| compound | symmetry | method | result |
|---|---|---|---|
| CsKNaLuF6 | I-4 | r²SCAN+SOC | cell volume V 341.6 Å³; number of atoms in the cell 20 |
| tetragonal NbHfEuKO6 | P42/mmc | SevenNet-0 (machine-learned potential) | cell volume V (20 atoms) 275.8 Å³; volume per atom 13.79 Å³ |
| cubic Na2Te | Fm-3m | PET-OMat-S (machine-learned potential) | cell volume V 394.7 Å³; number of formula units Z 4 |
| monoclinic ZrNd2Rb2Se6 | C2/m | r²SCAN+rVV10 | cell volume V (22 atoms) 721.8 Å³; volume per atom 32.81 Å³ |